| Formula | Symmetry | Method | Computed smallest direct gap including spin–orbit coupling (SOC) [eV] |
|---|---|---|---|
| KScTeSe | R3m | r2SCAN+rVV10 | 1.46 |